First-principles data

lanthanum oxychloride/germanium selenide heterobilayer by HSE06 with r²SCAN's spin-orbit shift → computed band gap Eg of the bottom layer 1.82 eV, computed band gap Eg of the top layer 5.90 eV